Q: What does hybrid DFT (HSE06) give for hexagonal FrYTe2 (space group P63/mmc, No. 194)?
A: The calculated electronic band gap is 2.05 eV.

Task: estimate the hybrid DFT (HSE06) result for tetragonal CaLa2Se4 (space group I-42d, No. 122).
Answer: calculated electronic band gap 2.57 eV